| Formula | Space group | Functional | C$_{abs}$/V of a small sphere in water (400–700 nm) [μm²/μm³] | C$_{abs}$/V of a small sphere in water (700–1350 nm) [μm²/μm³] |
|---|---|---|---|---|
| Pt$_{6}$CuSn | Fm-3m, #225 | r2SCAN | 13 | 3.7 |